DFT results

r2SCAN meta-GGA gives Tl2SeO4 (Pnma) an energy above the hull (EAH) of 0.0 meV atom⁻¹, an energy of cohesion of 3.49 eV per atom, a density of 6.92 g cm⁻³ and a SOC-corrected formation energy of -0.853 eV per atom. As measured, it has a density of 6.88 g/cm³ (orthorhombic) and a formation enthalpy of -635.8 kJ/mol (298.15 K, solubility measurements).

r2SCAN meta-GGA predicts that LiRh2Ga (#225) has a wavelength of the dip in reflectivity of 560 nm and a reflectivity at the bottom of the spectral dip of 42 %.